DFT results

Task: estimate the r2SCAN+rVV10 result for C4H11GaN2S2 (P21/c).
Answer: mass-specific isochoric heat capacity at 298 K 0.806 J g⁻¹ K⁻¹

In the lab, unstrained PbO (massicot, Pbcm) shows a refractive index of 2.61 (at 589 nm).
Q: What does r2SCAN+rVV10 give for beta-PbO (-1% uniaxial strain parallel to [010])?
A: The strong-absorption onset (α = 10 μm⁻¹) is 2.993 eV, the reflectivity R(λ = 589 nm) is 22.53 %, the refractive index at 589 nm is 2.807, the Im(ñ) at 589 nm is 0.000, the refractive index at 193 nm is 1.954 and the Im(ñ) at 193 nm is 1.540.

Task: estimate the HSE06 result for MnHfSb2 (P-3m1).
Answer: mean density of states in a window of roughly ±0.2 eV centred on EF 0.252 states/eV per atom, electron spin polarization in an energy window around EF -24.01 %, Voigt–Reuss–Hill shear modulus 39.03 GPa, E_VRH 97.27 GPa, C11 102.2 GPa and C12 44.08 GPa

Q: What does r2SCAN+rVV10 give for Hf3AlN(001) on top of rhombohedral CuAlO2(11-20) (remark: this method failed a lab check: work of separation)?
A: The work of separation W_sep is 1.90 J m⁻².

Task: estimate the r2SCAN with spin–orbit coupling result for n-type conduction in CaP3 (P-1) (remark: The undoped crystal's own electrons and holes change the coefficient by 10 μV/K or more up to 10¹⁹ per cm³ at 300 K, up to 10¹⁹ at 600 K and up to 10²⁰ at 900 K, and the second set's often at heavier doping and lower temperature too. Those values hang on the gap, and on giving electrons and holes the same relaxation time. r2SCAN usually makes a gap too narrow. HSE06 gives these bands a gap of 0.33 eV).
Answer: thermopower S with 1e+18 carriers/cm³ at 300 K -12 μV/K, thermopower S with 1e+19 carriers/cm³ at 300 K -90 μV/K and thermopower S with 1e+20 carriers/cm³ at 300 K -37 μV/K

Task: estimate the r2SCAN+U result for Cr2O5 (P212121).
Answer: Cr–O nearest-neighbor distance 1.63 Å

Q: What does r2SCAN give for La2CuAg (Pmc21)?
A: The absorption cross section per unit volume of a small sphere in water from 400 to 700 nm is 26 μm²/μm³ and the absorption cross section per unit volume of a small sphere in water from 700 to 1350 nm is 4.5 μm²/μm³.

Task: estimate the r2SCAN+rVV10 result for Cs2Tb2HfTe6 (C2/m).
Answer: electron effective mass mn* (density of states) 0.89 m_0, effective density of states for electrons at T = 300 K 2.1e+19 cm⁻³, energy of the next conduction band above the lowest one 0.22 eV, effective hole mass 0.46 m_0, hole density-of-states effective mass 1.1 m_0 and valence band effective density of states Nv at 300 K 3.1e+19 cm⁻³

Task: estimate the r2SCAN+rVV10 shifted to the HSE06 gap result for RbCdInP2 (C2/m).
Answer: index of refraction at 589 nm for light polarized 4° from the c-axis 3.06, index of refraction for b-polarized light (589 nm) 3.07 and refractive index at 589 nm for light polarized almost perpendicular to the bc plane 3.44

Task: estimate the BEEF-vdW result for BaCaPF (P4/nmm).
Answer: lowest zone-center optical phonon frequency (negative if imaginary) 32.37 1/cm

Q: What does CAM-B3LYP+SOC give for BaCa3Te4 (P4/mmm)?
A: The theoretical electronic band gap is 4.58 eV.

Task: estimate the r2SCAN result for Hf and Ti on each other's sites in Hf4TiN4 (I4/m) (charge: 0).
Answer: energy cost of swapping two nearby atoms 0.11 eV